Calculated properties

At the rigid-ion Morse (force field) level, 2H-CuAlO2 (space group P63/mmc) shows a unit cell volume of 78.72 Å³ and a number of formula units Z of 2.

At the r2SCAN level, NiSbAs (space group #31) shows a unit cell volume of 111.5 Å³, a number of atoms in the cell of 6 and a volume per atom of 18.59 Å³.

At the PBEsol level, HfLi2 (space group P6/mmm) shows a unit cell volume of 54.56 Å³, a number of atoms in the cell of 3 and a volume per atom of 18.19 Å³.

According to r2SCAN+rVV10, AgTa3V2O13 (space group C2) has a unit cell volume (Z = 2) of 462.1 Å³ and a volume per atom of 12.16 Å³.

At the PET-OMAD-S (machine-learned potential) level, Cs₄Si₃Se₃ (space group #42) shows a unit cell volume (Z = 4) of 1441 Å³.

At the r2SCAN level, InZr₇Hf₂C₈Sb (space group #156) shows a unit cell volume (Z = 1) of 279.7 Å³.

At the r2SCAN level, CdHgSTe (space group #156) shows a unit cell volume of 122.3 Å³ and a number of formula units Z of 1.

At the r2SCAN level, Cr₃WV₄N₄ (space group #38) shows a unit cell volume (24 atoms) of 239.0 Å³ and a volume per atom of 9.959 Å³.